1. CsTlBr3 [Fm-3m], (211) surface: r2SCAN+rVV10 surface energy per unit area 0.2 J/m²